Computed values

FeAu3O6 [C2/m], at 600 K by r2SCAN+U -> phonon frequency below which 50% of the heat is carried 67 1/cm, phonon frequency below which 90% of the heat is carried 151 1/cm
Ag2CdSnTe4 [#82], temperature: 900, bands: hse06, carriers: electrons, doping: 19 by phonons at Γ and the response to a field (r2SCAN) -> relative permittivity ε_r (static, AMSET input) 13.7, polar phonon effective energy ħω_eff 17 meV
tantalum oxyphosphate [#62] by r2SCAN -> shear elastic modulus 65.0 GPa, elastic modulus (E) 172 GPa, ν 0.32, volumetric mass density 4.75 g/cm³, bulk modulus 161 GPa, universal anisotropy 0.28
2M-CaZrTi2O7 by r2SCAN -> energy above hull (E_hull) 7 meV atom⁻¹, atomisation energy per atom 6.86 eV/atom, volumetric mass density 4.43 g/cm³
Au4SnP10 [R3m] by r2SCAN -> number of 5d electrons per gold atom in filled states 9.6, band center ε_5d − E_F of occupied Au states -5.00 eV, number of 5s electrons per tin atom in filled states 1.6, band center ε_5s − E_F of occupied Sn states -7.71 eV, number of 5p electrons per tin atom in filled states 2.4, band center ε_5p − E_F of occupied Sn states -4.24 eV
lithium tetrahydridogallate [#63] by r2SCAN (remark: the crystal is unstable) -> mean ΔE for complete H2 loss 0.06 eV per molecule
WRuRhPt [#47] by r2SCAN -> number of 5d electrons per tungsten atom in filled states 4.7, band center ε_5d − E_F of occupied W states -3.88 eV, number of 4d electrons per ruthenium atom in filled states 7.3, band center ε_4d − E_F of occupied Ru states -3.16 eV, number of 4d electrons per rhodium atom in filled states 8.2, band center ε_4d − E_F of occupied Rh states -3.54 eV
Cu3In3SiSe8 [#81] by r2SCAN+rVV10 -> calculated lowest direct bandgap 0.69 eV
MgSn(BO3)2 [#148], V(Mg) center, in the growth limit that most favours this defect by r2SCAN with HSE06 band edges (remark: further charges may be stable) -> charge-state -1 formation energy (E_F at the VB maximum) 6.56 eV, charge-state -2 formation energy (E_F at the VB maximum) 8.81 eV
SrMgRhZn2 [#123] by r2SCAN -> plasma energy 4.52 eV, rms band velocity at the Fermi level 6.79 ×10⁵ m/s, λ × ρ_0 18.4 ×10⁻¹⁶ Ω m², lowest plasma frequency ω_p 4.52 eV, maximum plasma energy ħω_p 4.53 eV, ρλ along the most favorable axis 18.4 ×10⁻¹⁶ Ω m²
TlAuNpS3 [#63] by r2SCAN -> atomisation energy per atom 4.24 eV/atom, volumetric mass density 7.96 g/cm³, formation energy with SOC -1.079 eV/atom
C10H8CdN2O2S2 [#14] by r2SCAN+rVV10 -> number of 2p electrons per carbon atom in filled states 2.7, centroid of the occupied C 2p PDOS (E_VBM = 0) -5.38 eV, number of 2p electrons per oxygen atom in filled states 4.6, centroid of the occupied O 2p PDOS (E_VBM = 0) -3.59 eV, number of 3p electrons per sulfur atom in filled states 4.4, centroid of the occupied S 3p PDOS (E_VBM = 0) -1.91 eV
La3IrPd [#2] by r2SCAN -> La–Ir nearest-neighbor distance 2.75 Å, distance between nearest palladium atoms 2.88 Å
Pd5GaP [#123] by r2SCAN -> reflectivity for light of wavelength 450 nm 61 %, reflectivity for light of wavelength 550 nm 66 %, reflectivity for light of wavelength 633 nm 62 %, reflectivity for light of wavelength 650 nm 62 %
Sc2O2S [P63/mmc], S vacancy, in the growth that favours it most by r2SCAN with HSE06 band edges (remark: further charges may be stable) -> charge-state +2 formation energy (E_F at the VB maximum) -2.59 eV, charge-state +1 formation energy (E_F at the VB maximum) -0.92 eV, charge-state 0 formation energy (E_F at the VB maximum) 1.33 eV
SrTe2 [#140] by HSE06 + spin-orbit coupling -> undoped electrical conductivity over relaxation time along the a axis at 600 K 0.0040 ×10¹⁸ per Ω m s, undoped electrical conductivity over relaxation time along the a axis at 900 K 0.12 ×10¹⁸ per Ω m s, c-axis electrical conductivity per relaxation time σ/τ of the undoped material at 600 K 0.00058 ×10¹⁸ per Ω m s, c-axis electrical conductivity per relaxation time σ/τ of the undoped material at 900 K 0.015 ×10¹⁸ per Ω m s
Y12Mn5C15 [#189] by r2SCAN -> incompressibility 118 GPa
Ca2MgY [#99] by WC -> density of states N(E) averaged over approximately E_F ± 0.2 eV 1.425 states/eV per atom, mean magnitude of the group velocity on the Fermi surface 1.886 10⁵ m/s
Ca2SbH [#63] by r2SCAN -> calculated electronic band gap 1.18 eV
CaGa2SnO6 [#148] by r2SCAN shifted to the HSE06 gap -> optical absorption edge at 1 μm⁻¹ (direct transitions only) 5.23 eV, calculated E_onset − E_g 0.25 eV, optical absorption edge at 10 μm⁻¹ (direct transitions only) 5.77 eV, optical absorption coefficient for vertical transitions at a wavelength of 589 nm 0.00 per μm, ideal solar conversion efficiency of a 0.5 micron thick PV cell without phonon-assisted absorption 0.0 %
largely disordered BaNi/a-HfO2 interface, with 7 O/nm² at the interface by r2SCAN with HSE06 band edges (remark: a learned potential made the glass; doubtful) -> p-type SBH 4.576 eV
Ag2SnGeAs2 [#1] by PBEsol -> E_form 0.13 eV/atom
Cs3RbNp2Se6 [#12] by HSE06 -> calculated lowest direct bandgap 1.75 eV
YScFe4 [#216] by r2SCAN -> density of states at the Fermi level 1.05 per eV per atom
Sc8NiZn2 [#12] by r2SCAN -> shear elastic modulus 30.4 GPa, elastic modulus (E) 79.7 GPa, ν 0.31, volumetric mass density 4.00 g/cm³, bulk modulus 69.9 GPa, universal anisotropy 1.1
C20H18N4O15P2V4 [#2] by r2SCAN+rVV10 shifted to the HSE06 gap -> refractive index at 589 nm in a direction 38° from the b axis 1.80, index of refraction at 589 nm for light polarized 33° from the c-axis 1.95, refractive index at 589 nm in a direction 48° from the a axis 2.04
orthorhombic nickel germanide (101) with a cubic actinium(111) overlayer by r2SCAN+rVV10 -> work of separation W_sep 2.82 J m⁻², smallest cross-interface atomic separation 2.99 Å, contact potential -1.89 eV
CsAgHfTe3 [#11], Sr(Ag) center, in the growth limit that most favours this defect by r2SCAN+rVV10 with HSE06 band edges -> formation energy with the Fermi level at midgap 2.25 eV
La5AgSn3 [#193] by r2SCAN -> on-site magnetic moment m_Sn -0.06 μ_B
(NH4)2H2P2O6 [#56] by r2SCAN+rVV10 -> V_zz at the N nucleus 1.16 ×10²¹ V/m², quadrupole asymmetry parameter for nitrogen 0.61, size of the N NMR quadrupolar coupling C_Q 0.573 MHz, highest N NQR frequency 0.518 MHz, V_zz at the P nucleus 2.91 ×10²¹ V/m², quadrupole asymmetry parameter for phosphorus 0.07
Y12Co6Ag [#204] by r2SCAN -> incompressibility 49 GPa
Mg4ZrAg5 [#123] by r2SCAN -> on-site magnetic moment m_Zr 0.48 μ_B